formula, space group, system, functional, calculated total extent of surface states into the band gap [eV], calculated extent of occupied surface states into the band gap [eV], calculated energy depth to which empty surface states extend into the bandgap [eV]
SrSiN2, P21/c, "face: (1 0 0), atoms: as cut", a search for surface states (r²SCAN), 2.76, 0.04, 2.72